DFT-r2SCAN gives Sr3Ga3Ge2NbO14 in P321 a number of 4p electrons per germanium atom in filled states of 1.0, an occupied Ge 4p band centre relative to the VBM of -3.42 eV, a number of 4d electrons per niobium atom in filled states of 2.4, an occupied Nb 4d band centre relative to the VBM of -3.16 eV, a number of 2p electrons per oxygen atom in filled states of 5.0 and an occupied O 2p band centre relative to the VBM of -1.77 eV.

r2SCAN+rVV10 gives monoclinic ZrO$_{4}$C in C2 a volume of 12.5 A^3/atom.